Q: What does HSE give for a defect pair of a lithium-on-gallium substitution and a calcium-on-gallium substitution in wurtzite GaN (P63mc) (remark: the host may rearrange around Ca_Ga–Li_Ga(+1); the host may rearrange around Ca_Ga–Li_Ga(0))?
A: The (+1/0) donor level above the valence band is 0.10 eV and the (+1/0) donor level below the conduction band is 3.10 eV.

Task: estimate the r2SCAN+rVV10 with HSE06 band edges result for the silicon self-interstitial in GeS3Si (P21/c).
Answer: (+3/+2) triple donor level above the valence band 0.06 eV, (+3/+2) triple donor level below the conduction band 2.83 eV, (+2/0) transition level above the valence band 1.14 eV, (+2/0) transition level below the conduction band 1.76 eV, (0/-1) acceptor level above the valence band 1.99 eV and (0/-1) acceptor level below the conduction band 0.90 eV